Q: What does r2SCAN meta-GGA give for francium potassium cadmium fluoride (Fr3KCd2F9) (P-3m1, trigonal)?
A: The ħω_p is 0.57 eV, the rms Fermi velocity ⟨v_F²⟩^(1/2) is 0.92 ×10⁵ m/s, the electrical resistivity times electron MFP is 155 ×10⁻¹⁶ Ω m², the lowest free-carrier plasma energy is 0.40 eV, the maximum plasma frequency is 0.64 eV and the best-axis ρλ is 132 ×10⁻¹⁶ Ω m².

Task: estimate the r2SCAN meta-GGA result for Li2RhAl intermetallic (F-43m, cubic).
Answer: ħω_p 6.77 eV, rms Fermi velocity ⟨v_F²⟩^(1/2) 8.77 ×10⁵ m/s and electrical resistivity times electron MFP 9.54 ×10⁻¹⁶ Ω m²

Q: What does r2SCAN meta-GGA give for NiPt2 intermetallic (I4/mmm, tetragonal)?
A: The ħω_p is 7.40 eV, the rms Fermi velocity ⟨v_F²⟩^(1/2) is 6.22 ×10⁵ m/s, the electrical resistivity times electron MFP is 6.36 ×10⁻¹⁶ Ω m², the lowest free-carrier plasma energy is 6.62 eV, the maximum plasma frequency is 7.76 eV and the best-axis ρλ is 5.77 ×10⁻¹⁶ Ω m².

Q: What does r2SCAN meta-GGA give for magnesium ruthenium phosphide (MgRu2P2) (I4/mmm, tetragonal)?
A: The ħω_p is 4.17 eV, the rms Fermi velocity ⟨v_F²⟩^(1/2) is 5.03 ×10⁵ m/s, the electrical resistivity times electron MFP is 16.2 ×10⁻¹⁶ Ω m², the lowest free-carrier plasma energy is 4.08 eV, the maximum plasma frequency is 4.35 eV and the best-axis ρλ is 15.2 ×10⁻¹⁶ Ω m².

Q: What does r2SCAN meta-GGA give for europium disilicide (P6/mmm, hexagonal)?
A: The ħω_p is 3.23 eV, the rms Fermi velocity ⟨v_F²⟩^(1/2) is 4.21 ×10⁵ m/s, the electrical resistivity times electron MFP is 21.3 ×10⁻¹⁶ Ω m², the lowest free-carrier plasma energy is 2.47 eV, the maximum plasma frequency is 3.54 eV and the best-axis ρλ is 18.1 ×10⁻¹⁶ Ω m².

Q: What does r2SCAN meta-GGA give for Hf3MnB7 (Cmcm)?
A: The ħω_p is 3.17 eV, the rms Fermi velocity ⟨v_F²⟩^(1/2) is 4.37 ×10⁵ m/s, the electrical resistivity times electron MFP is 22.7 ×10⁻¹⁶ Ω m², the lowest free-carrier plasma energy is 2.86 eV, the maximum plasma frequency is 3.52 eV and the best-axis ρλ is 19.2 ×10⁻¹⁶ Ω m².

Task: estimate the r2SCAN meta-GGA result for lanthanum gallium germanide (La3Ga3Ge) (Imm2, orthorhombic).
Answer: ħω_p 2.60 eV, rms Fermi velocity ⟨v_F²⟩^(1/2) 3.34 ×10⁵ m/s, electrical resistivity times electron MFP 26.0 ×10⁻¹⁶ Ω m², lowest free-carrier plasma energy 1.74 eV, maximum plasma frequency 3.52 eV and best-axis ρλ 14.2 ×10⁻¹⁶ Ω m²

Q: What does r2SCAN meta-GGA give for scandium ruthenium gallium germanide (Sc3RuGa3Ge2) (P-62m, hexagonal)?
A: The ħω_p is 2.21 eV, the rms Fermi velocity ⟨v_F²⟩^(1/2) is 3.63 ×10⁵ m/s, the electrical resistivity times electron MFP is 37.3 ×10⁻¹⁶ Ω m², the lowest free-carrier plasma energy is 1.94 eV, the maximum plasma frequency is 2.67 eV and the best-axis ρλ is 25.4 ×10⁻¹⁶ Ω m².